Simulation summary

PBEsol with Hubbard-I f levels run on YbNiAl in P-62m finished: calculated band gap in the Hubbard-I approximation (zero or set by a 4f level) = 0.0 eV
PBEsol with Hubbard-I f levels run on ytterbium oxide chloride (YbOCl) in R-3m finished: calculated band gap in the Hubbard-I approximation (zero or set by a 4f level) = 3.9 eV